Pt3Pd3GeSi2 (space group P3), neutral Pd vacancy, 27-atom cell, from the pure elements / HSE06 (remark: doubtful: it includes the strain energy of another functional's geometry) / ΔEf: 1.6 eV
WMo7 (space group R-3m), neutral W vacancy, 32-atom cell, Mo-rich / PET-OMat-S (machine-learned potential) / ΔEf: 3.0 eV
Al8SbAs7 (space group F-43m), neutral Al vacancy, site 16e at 0.13 0.13 0.13, Al-rich / r2SCAN / ΔEf: 3.7 eV
ZrTi2N (space group Cmmm), neutral Ti vacancy, 36-atom cell, from the pure elements / LDA (remark: doubtful: it includes the strain energy of another functional's geometry) / ΔEf: 4.3 eV
In2Ga2P3As (space group Amm2), neutral P vacancy (site 2 of 2), 32-atom cell, from the pure elements / HSE06 (remark: doubtful: it includes the strain energy of another functional's geometry) / ΔEf: 2.8 eV
La4BiAsSe2 (space group P2/m), neutral Bi self-interstitial, 32-atom cell, from the pure elements / OFR2 (remark: doubtful: it includes the strain energy of another functional's geometry) / ΔEf: 2.4 eV
Ga9NAs8 (space group P31m), neutral antisite As on the Ga sublattice (site 1 of 4), 36-atom cell, from the pure elements / LDA (remark: doubtful: it includes the strain energy of another functional's geometry) / ΔEf: 1.5 eV
Cd6S2SeTe3 (space group P3m1), neutral Cd vacancy (site 6 of 6), 36-atom cell, from the pure elements / r2SCAN / ΔEf: 3.2 eV
MgHg2CdS4 (space group I-42m), neutral Cd vacancy, Cd-rich / r²SCAN+rVV10 / ΔEf: 3.7 eV
HfMn4In (space group F-43m), neutral antisite In on the Hf sublattice, 24-atom cell, from the pure elements / PBEsol / ΔEf: 2.4 eV
Cd4STe3 (space group P-4m2), neutral antisite S on the Te sublattice (site 1 of 2), 32-atom cell, from the pure elements / MS1 (remark: doubtful: it includes the strain energy of another functional's geometry) / ΔEf: -0.3 eV
Si6C6H7 (space group Cm), neutral Si vacancy, Si-rich / r2SCAN / ΔEf: 0.2 eV
NpSbSe (space group P4/nmm), neutral Sb vacancy, 24-atom cell, from the pure elements / PBEsol / ΔEf: 0.4 eV
Ba2Ag12In7 (space group P-6), neutral Ba vacancy, Ba-rich / r2SCAN / ΔEf: 2.7 eV
Pd2Te3 (space group R-3m), neutral Pd self-interstitial, 35-atom cell, Pd-rich / r²SCAN+D3(BJ) / ΔEf: -0.1 eV
In2Ga6P7As (space group Cm), neutral Ga-on-P antisite (site 2 of 5), 32-atom cell, from the pure elements / r2SCAN (remark: doubtful) / ΔEf: 2.1 eV
ZrNiGa (space group P-62m), neutral Ni vacancy, site 1a at 0 0 0, Ni-rich / r2SCAN / ΔEf: 1.6 eV
Zr6Ru7Ga16 (space group Fm-3m), neutral Zr vacancy, Zr-rich / r2SCAN / ΔEf: 2.0 eV
Ge3Si (space group P3), neutral Si vacancy (site 2 of 3), 72-atom cell, Ge-rich / HSE06 (remark: doubtful: it includes the strain energy of another functional's geometry) / ΔEf: 3.1 eV
YRu2Ge2 (space group I4/mmm), neutral Y vacancy, Y-rich / r2SCAN / ΔEf: 4.8 eV
BeSnAsP (space group I212121), neutral Sn vacancy, Sn-rich / r2SCAN (remark: ends as As on Sn's site beside a vacancy of As) / ΔEf: 2.1 eV
CaMg8Y3 (space group P3m1), neutral Y vacancy (next to 12 Mg and 4 Y), 36-atom cell, from the pure elements / HSE06 (remark: doubtful: it includes the strain energy of another functional's geometry) / ΔEf: 2.0 eV
Sc2PBi (space group R3m), neutral Sc vacancy (site 1 of 2), 28-atom cell, from the pure elements / r2SCAN / ΔEf: 3.1 eV
Ba2Pd4GaSb3 (space group P-4m2), neutral antisite Ga on the Sb sublattice (4-fold site), 30-atom cell, from the pure elements / PET-MAD-S 1.6 (machine-learned potential) / ΔEf: 0.4 eV